DFT results

| Formula | Space group | Theory | Unit cell volume [Å³] | Number of formula units Z |
|---|---|---|---|---|
| monoclinic Ag3WBr2Cl6 | C2/m | r2SCAN+U+rVV10 | 593.0 | 2 |